orthorhombic Ga$_2$AlB$_2$As$_5$ (Imm2, #44) by DFT (PBEsol) -> unit cell volume (20 atoms) 374.2 Å³
hexagonal MnFeAl (P6$_3$/mmc, #194) by r2SCAN meta-GGA -> unit cell volume 80.10 Å³, number of atoms in the cell 6, volume per atom 13.35 Å³
trigonal molybdenum sulfide selenide (P-3m1, #164) by PET-MAD-S 1.6+D3(BJ) (machine-learned potential) -> cell volume V 115.5 Å³, number of formula units Z 2
marcasite chromium diantimonide by HSEsol -> unit cell volume (6 atoms) 136.1 Å³
hexagonal cadmium telluride by bond-order (force field) -> cell volume V 136.4 Å³, number of atoms in the cell 4, volume per atom 34.09 Å³
tetragonal HfWO$_4$ (I4$_1$md, #109) by r2SCAN meta-GGA -> cell volume (24 atoms) 284.5 Å³
tetragonal Ga$_6$P$_3$As$_2$Sb (P-4m2, #115) by PET-MAD-S 1.6 (machine-learned potential) -> conventional cell volume (12 atoms) 268.9 Å³
rhombohedral Mg$_3$Ga$_2$O$_6$ (R3m, #160) by HSEsol -> unit cell volume (hexagonal axes) 356.6 Å³, number of formula units Z 3
La3AuAg3 (Imm2) by MACE-MPA-0 (machine-learned potential) -> unit-cell volume 381.0 Å³, number of atoms in the cell 14, volume per atom 27.22 Å³
monoclinic Mg$_3$PBrI$_2$ (Pm, #6) by DFT (PBEsol) -> unit cell volume (Z = 1) 227.0 Å³
WMo7 (P2/m) by PW91 -> unit-cell volume 127.5 Å³, number of atoms in the cell 8
hexagonal Ti$_5$BAs$_3$ (P6$_3$/mcm, #193) by r2SCAN meta-GGA -> volume of the conventional unit cell (Z = 2) 256.3 Å³
MgScGa (F-43m) by TM -> volume of the unit cell (Z = 4) 261.8 Å³, volume per atom 21.82 Å³
tetragonal NaCl$_2$ (I4/mmm, #139) by HSE06 hybrid DFT -> cell volume V 343.8 Å³, number of formula units Z 4
tetragonal SrRuGe$_3$ (I4mm, #107) by DFT (PBEsol) -> unit-cell volume 198.5 Å³, number of formula units Z 2
pyrophanite (manganese titanate) (R-3, #148) by DFT (PBE) -> volume of the unit cell (hexagonal axes, Z = 6) 327.3 Å³
monoclinic KNaCdP$_2$O$_7$ (P2$_1$/c, #14) by r2SCAN meta-GGA -> cell volume 712.8 Å³, number of atoms in the cell 48
tetragonal TiPd$_2$ (I4/mmm, #139) by DFT (PBEsol) -> cell volume 89.43 Å³, number of atoms in the cell 6
tetragonal LaFe$_3$P (P4/nmm, #129) by DFT (PBE) -> cell volume V 168.2 Å³, number of formula units Z 2
monoclinic Ni$_3$Cu$_2$Al (C2/m, #12) by HSE06 hybrid DFT (remark: doubtful) -> unit-cell volume (Z = 2) 135.0 Å³
orthorhombic CaIrFeGe$_2$ (F222, #22) by DFT (PBEsol) (remark: doubtful: it relaxed to a cell whose proportions differ from the given one's by over 8%) -> unit-cell volume 338.0 Å³, number of atoms in the cell 20, volume per atom 16.90 Å³
monoclinic CsAsTe$_2$ (P2$_1$/c, #14) by r²SCAN+rVV10 -> volume of the unit cell 614.2 Å³, number of atoms in the cell 16
orthorhombic BaFePdP$_2$ (F222, #22) by MACE-MPA-0 (machine-learned potential) -> cell volume V (Z = 4) 399.7 Å³
BAlN2 (P-4m2) by DFT (PBEsol) -> unit cell volume (Z = 1) 32.26 Å³
rhombohedral B$_2$AsBi (R3m, #160) by BEEF-vdW -> cell volume (hexagonal axes) 422.4 Å³, number of atoms in the cell 24
γ-TiAl (P4/mmm) by BEEF-vdW -> volume of the conventional unit cell 32.32 Å³, number of formula units Z 1
rhombohedral cupric oxide (R3m, #160) by PET-OMat-S (machine-learned potential) -> unit cell volume (hexagonal axes, 18 atoms) 207.8 Å³, volume per atom 11.54 Å³
cubic manganese (Im-3m, #229) by MACE-MPA-0 (machine-learned potential) -> unit cell volume 21.98 Å³, number of atoms in the cell 2
orthorhombic ScZr$_2$Sn (Cmcm, #63) by r2SCAN meta-GGA -> unit cell volume 357.9 Å³, number of formula units Z 4
monoclinic Au$_3$In$_2$Ag (C2/m, #12) by DFT (PBEsol) -> unit cell volume 228.4 Å³, number of atoms in the cell 12
orthorhombic PdCoNi$_4$ (Pmmm, #47) by GAM -> cell volume V (6 atoms) 71.70 Å³
monoclinic AgGa(SeO$_4$)$_2$ (C2/m, #12) by r²SCAN+rVV10 -> unit cell volume 308.6 Å³, number of atoms in the cell 24, volume per atom 12.86 Å³